First-principles data

monoclinic LiAlTe2O8 (C2/m), with the lattice vectors of LiAlSe2O8 by r²SCAN -> mean nearest-neighbour distance 1.820 Å, average Te-site bond length (4 nearest neighbors) 1.812 Å
CsRbBi2S4 (C2), +3.6% shear strain between [100] and [010] by HSE06 -> mean nearest-neighbour distance 2.751 Å, minimum first-shell coordination distance d_min of Cs 3.445 Å, longest Cs bond length in the first coordination shell 3.555 Å
orthorhombic dicopper trioxide (Cu2O3) (Fdd2), (110) surface, 3.7 Å slab by r²SCAN -> mean nearest-neighbour distance 1.755 Å, distance between the top and bottom atomic planes of the slab 3.308 Å, shortest interatomic distance 1.743 Å
monoclinic AgNiF4 (P2_1/c), ↑↑↓↓ by PBEsol -> mean nearest-neighbour distance 1.953 Å
CaPdCl6 (R-3m), on the lattice of SrPdCl6 by r2SCAN+D3(BJ) -> mean nearest-neighbour distance 2.405 Å, average Ca-site bond length (6 nearest neighbors) 2.980 Å
tetragonal CaNi2In2(100) slab (I4/mmm), 8.6 Å slab by r²SCAN -> mean nearest-neighbour distance 2.545 Å, distance between the top and bottom atomic planes of the slab 6.801 Å, shortest interatomic distance 2.229 Å
rhombohedral RbGaH (R-3m), with the lattice vectors of KGaH by r²SCAN (remark: doubtful) -> mean nearest-neighbour distance 2.039 Å
TiRh3 (Pm-3m), +3% uniaxial strain along [001], other dimensions held by r²SCAN -> mean nearest-neighbour distance 2.701 Å, minimum first-shell coordination distance d_min of Ti 2.701 Å, longest Ti bond length in the first coordination shell 2.742 Å
FeOCl, sheet by r²SCAN (remark: not the ground state) -> mean nearest-neighbour distance 2.118 Å, thickness between the outermost atoms 5.218 Å, unit-cell edge length a 3.276 Å, lattice parameter b 3.851 Å, average Fe-site bond length (6 nearest neighbors) 2.147 Å
tetragonal RbMgH2F (P4/mmm), +2.25% [110] uniaxial strain, lateral dimensions fixed by r²SCAN -> mean nearest-neighbour distance 2.221 Å, minimum first-shell coordination distance d_min of F 2.049 Å, longest F bond length in the first coordination shell 2.049 Å
tetragonal MgTlAs (P4/nmm), with the lattice vectors of MgTlSb by r²SCAN -> mean nearest-neighbour distance 3.006 Å, average As-site bond length (9 nearest neighbors) 3.266 Å
orthorhombic TiV (Cmmm), with the lattice vectors of TiNb by PBEsol -> mean nearest-neighbour distance 2.767 Å, average V-site bond length (8 nearest neighbors) 2.792 Å